DFT results

[r2SCAN+D3(BJ)+SOC] MgZr2Pt9 (space group P4/mmm): density of states within about 0.4 eV of the Fermi level = 0.518 states/eV per atom
[r2SCAN+rVV10] Ta4MoSSe9 (space group R3m), +2.4% biaxial strain in the (0001) plane, other dimensions held: density of states within about 0.4 eV of the Fermi level = 0.533 states/eV per atom, energy relative to the unstrained cell = 17.30 meV/atom, mean in-plane stress, positive in tension = 5.100 GPa
[BEEF-vdW] VCrB2 (space group C2/m), 4 + 4 superlattice: density of states within about 0.4 eV of the Fermi level = 0.537 states/eV per atom
[HISS] ScNbRuRh (space group F-43m), neutral Ru vacancy, 32-atom cell: density of states within about 0.4 eV of the Fermi level = 0.607 states/eV per atom
[optB88-vdW] Co6GaAl5 (space group Cmmm): density of states within about 0.4 eV of the Fermi level = 0.521 states/eV per atom
[TM] Ta4Nb2Mo (space group Cmmm): density of states within about 0.4 eV of the Fermi level = 0.947 states/eV per atom, energy of mixing from Ta4Nb3 and Ta4Mo3 in the P6/mmm structure = -6.089 meV/atom
[vdW-DF2] HfZrW2V4Ge4 (space group I4mm): density of states within about 0.4 eV of the Fermi level = 0.619 states/eV per atom
[DFT-PBEsol] BaScIrO6 (space group P312), neutral Li interstitial, 27-atom cell (remark: doubtful): density of states within about 0.4 eV of the Fermi level = 0.470 states/eV per atom, spin polarisation near the Fermi level = 13.43 %, net spin moment of the cell = 2.292 μB, largest spin moment on one atom = 0.901 μB
[r2SCAN+rVV10] Sn4S5Te3 (space group P3m1): density of states within about 0.4 eV of the Fermi level = 0.244 states/eV per atom
[DFT-PBEsol] NbO (space group Pm-3m), Ce substituting for Nb, 1 in 12: density of states within about 0.4 eV of the Fermi level = 0.493 states/eV per atom
[optB88-vdW] Mg2Ni10As3P (space group C2): density of states within about 0.4 eV of the Fermi level = 0.613 states/eV per atom
[DFT-PBEsol] Ga6Al2N5P3 (space group Cm), tin at the phosphorus position (site 3 of 3), 1 in 6: density of states within about 0.4 eV of the Fermi level = 0.083 states/eV per atom
[BEEF-vdW] Mg2HfPd9 (space group P4/mmm): density of states within about 0.4 eV of the Fermi level = 0.798 states/eV per atom
[optB88-vdW] Ca5Ir3S12 (space group P-62m), +0.8% uniaxial strain along [1-100]: density of states within about 0.4 eV of the Fermi level = 0.679 states/eV per atom
[r2SCAN+SOC] Ba4IrCuZn2 (space group P-6m2), neutral vacancy on the copper sublattice, 32-atom cell: density of states within about 0.4 eV of the Fermi level = 0.800 states/eV per atom
[optPBE-vdW] Ti3NbGe8 (space group C222), tungsten at the titanium position (site 2 of 2), 1 in 6: density of states within about 0.4 eV of the Fermi level = 0.401 states/eV per atom
[r2SCAN+SOC] Ba2TiNbO6 (space group Fm-3m) (remark: doubtful): density of states within about 0.4 eV of the Fermi level = 0.212 states/eV per atom
[DFT-PBEsol] CaWO3 (space group P21/c): density of states within about 0.4 eV of the Fermi level = 0.295 states/eV per atom
[DFT (LDA)] NbW4Mo (space group P-1): density of states within about 0.4 eV of the Fermi level = 0.445 states/eV per atom
[hybrid DFT (HSE06)] Ta3W4Cr (space group P4/mmm): density of states within about 0.4 eV of the Fermi level = 0.479 states/eV per atom
[DFT-PBEsol] Pd (space group Cmcm): density of states within about 0.4 eV of the Fermi level = 1.805 states/eV per atom
[DFT (r2SCAN)] PbSO (space group P213) (remark: doubtful: the average over energy may be far from the value at the Fermi level itself, and can even change the other way): density of states within about 0.4 eV of the Fermi level = 0.600 states/eV per atom
[optPBE-vdW] ScPtNiZn (space group F222): density of states within about 0.4 eV of the Fermi level = 0.472 states/eV per atom
[DFT (LDA)] Sn3Sb2As (space group I4/mmm), neutral vacancy on the antimony sublattice, 30-atom cell: density of states within about 0.4 eV of the Fermi level = 0.481 states/eV per atom
[TPSS] SrCaRu2Ge2 (space group P4mm): density of states within about 0.4 eV of the Fermi level = 0.449 states/eV per atom
[r2SCAN-L] La4IrRh3Au2 (space group Cm): density of states within about 0.4 eV of the Fermi level = 0.637 states/eV per atom, energy of mixing from La2Rh2Au and La2Ir2Au in the Cmmm structure = -0.915 meV/atom
[MS1] Be12W (space group I4/mmm), neutral interstitial hydrogen, 52-atom cell: density of states within about 0.4 eV of the Fermi level = 0.159 states/eV per atom
[hybrid DFT (HSE06)] Y4SiPTe2 (space group P2/m), neutral vacancy on the yttrium sublattice (next to 2 P, 1 Si and 3 Te), 32-atom cell: density of states within about 0.4 eV of the Fermi level = 0.132 states/eV per atom
[DFT (r2SCAN)] Ti3Ta3C4Si2 (space group P3m1): density of states within about 0.4 eV of the Fermi level = 0.346 states/eV per atom
[DFT (r2SCAN)] Ti2Nb2GaC3 (space group P63/mmc), manganese at the titanium position, 8.33% Mn: density of states within about 0.4 eV of the Fermi level = 0.396 states/eV per atom, spin polarisation near the Fermi level = -4.66 %, net spin moment of the cell = 2.185 μB, largest spin moment on one atom = 2.867 μB
[HSEsol] Pt3Cu4 (space group R3), neutral interstitial boron, 28-atom cell: density of states within about 0.4 eV of the Fermi level = 0.312 states/eV per atom
[DFT (r2SCAN)] NiPd3Ge4 (space group Cc): density of states within about 0.4 eV of the Fermi level = 0.287 states/eV per atom, energy of mixing from NiGe and PdGe in the Pnma structure = 25.50 meV/atom